DFT results

We ran DFT-r2SCAN on monazite-type CaSO4 and found that its bulk modulus is 76 GPa. In the lab, CaSO4 (anhydrite, Cmcm) shows a bulk modulus of 56.1 GPa.
We ran r²SCAN+U+rVV10 on monoclinic MnGeBr4 [C2/m, monoclinic] and found that its energy above hull is 10 meV/atom and its density is 4.40 g/cm³.